| Crystal | Symmetry | Case | Theory | Result |
|---|---|---|---|---|
| Ba2N3P | No. 2 | - | r²SCAN | electron Frohlich coupling 2.45; electron polaron binding 112 meV; electron polaron mass 1.2 m_e; mean longitudinal polar phonon 45 meV |
| Rb4PbU3S12 (rubidium lead uranium sulfide) | No. 229 | - | r²SCAN+rVV10 | distance to the next valence band 0.00 eV |
| TaCoPtAl | F-43m | - | BLYP | computed band gap 0.00 eV |
| Cd2PbSeTe2 | No. 156 | at a pressure of 0.5 GPa | r²SCAN | computed smallest direct gap 0.773 eV |
| Ni3B2 | P4/mbm | plane: (0 0 1), along: 1 0 0 | r²SCAN | shear strain at the peak stress 12 % |
| Fe-Rh-Cu compound FeRhCu4 | No. 38 | - | r²SCAN | lowest optical phonon at the zone centre (negative if imaginary) 101.4 cm⁻¹ |
| B2 ErZn | No. 221 | - | r²SCAN | electrons per atom (filled shells, Er 5d) 2.6; band centre from the Fermi level (filled shells, Er 5d) -1.92 eV; electrons per atom (filled shells, Zn 3d) 9.9; band centre from the Fermi level (filled shells, Zn 3d) -7.27 eV |
| Pb3S3SeSn | No. 160 | - | GGA-PBEsol | energy of formation -0.53 eV/atom |